First-principles data

At the HSE06 level, La3CuHfS7 (P63) (remark: doubtful: it relaxed to a cell whose proportions differ from the given one's by over 8%) shows a cell volume of 573.6 Å³ and a number of atoms in the cell of 24.
At the OFR2 level, Ir3 Mo2 Zn1 (No. 123) shows a cell volume of 85.76 Å³, a number of atoms in the cell of 6 and a volume per atom of 14.29 Å³.
According to r2SCAN, Se8 Ti1 Zr3 (No. 65) has a cell volume of 618.5 Å³ and a number of atoms in the cell of 24.
According to HSE06, FrCsTeCl6 (F-43m) has a cell volume (Z = 4) of 1263 Å³.
According to PBEsol+D3(BJ), MgZnPb2As4 (I-4) has a cell volume of 437.3 Å³ and a number of formula units Z of 2.
According to r²SCAN+rVV10, Al1 Ga2 Sb3 (No. 156) has a cell volume of 172.9 Å³ and a number of formula units Z of 1.
At the r²SCAN+rVV10 level, Ni8 Si2 Zn1 (No. 71) shows a cell volume of 239.3 Å³ and a number of atoms in the cell of 22.
At the rigid-ion Morse (force field) level, Sr2SiO4 (P21/m) shows a cell volume of 219.8 Å³ and a number of formula units Z of 2.